First-principles data

## PbLi2Si [F-43m, #216]
WC results
cell volume: 322.6 Å³
number of formula units Z: 4
volume per atom: 20.16 Å³

## Al6PAs5 [R3]
r²SCAN results
cell volume (hexagonal axes): 808.3 Å³
number of atoms in the cell: 36